DFT (r2SCAN) predicts that ordered Nb0.5Ta1.5Si in Fmm2 (lattice fixed to that of HfTa3Si2) (remark: doubtful) has a Drude plasma energy ħω_p averaged over directions of 3.342 eV.